## BaVO<sub>3</sub> (space group C222<sub>1</sub>, #20)
r2SCAN+U results
elastic stiffness C11: 215 GPa
elastic stiffness C12: 71.4 GPa
elastic stiffness C13: 49.9 GPa
elastic stiffness C22: 256 GPa
elastic stiffness C23: 59.6 GPa
elastic stiffness C33: 271 GPa

## cubic La<sub>2</sub>O<sub>3</sub> (110) on MgAl<sub>2</sub>O<sub>4</sub> (110)
r2SCAN+rVV10 results
work of separation W<sub>sep</sub>: 1.36 J/m^2
closest atomic contact across the interface: 1.79 angstrom
interface dipole: -1.74 eV

## In<sub>2</sub>H<sub>2</sub>I<sub>3</sub>Br (space group Fmm2, #42)
BLYP results
hole effective mass m<sub>h</sub>* harmonically averaged over directions: 0.432 mₑ

## Sr5Ca3Si4 (space group Pm)
r2SCAN results
calculated density: 2.99 g/cm³
energy relative to the most stable decomposition products: 4 meV atom⁻¹
cohesive energy: 3.35 eV per atom

## SrVF<sub>5</sub> (space group C2/c, #15)
r2SCAN+U results
energy above hull (E<sub>hull</sub>): 21 meV atom⁻¹
calculated density: 3.44 g/cm³

## La<sub>2</sub>Ga<sub>2</sub>Te (space group R-3m, #166)
r2SCAN+rVV10 results
magnitude of the Ga quadrupole coupling constant: 7.73 MHz
frequency of the uppermost Ga NQR line: 3.86 MHz
V<sub>zz</sub>(Te): 0.81 ×10²¹ V/m²
quadrupole asymmetry parameter for tellurium: 0.00

## CrVO5 (space group Pnma)
r2SCAN+U results
rms atomic displacement of chromium per Cartesian direction at 0 K: 0.039 angstrom
rms atomic displacement of vanadium per Cartesian direction at 0 K: 0.041 angstrom
rms atomic displacement of oxygen per Cartesian direction at 0 K: 0.064 angstrom

## Sc<sub>4</sub>CoTe (space group P2<sub>1</sub>/m, #11)
r2SCAN results
calculated band gap including spin-orbit coupling: 0.00 eV